Computed values

BaZnPF (P4/nmm)
functional: r2SCAN meta-GGA
cell volume (8 atoms): 162.9 Å³

Mg5B4 (#166)
functional: r2SCAN meta-GGA
unit cell volume (hexagonal axes): 368.0 Å³
number of atoms in the cell: 27

ZnMgCuTe3 (#12)
functional: r²SCAN+rVV10
cell volume V (48 atoms): 1365 Å³

half-Heusler ScNiBi (F-43m)
functional: DFT-LDA
cell volume V (Z = 4): 228.4 Å³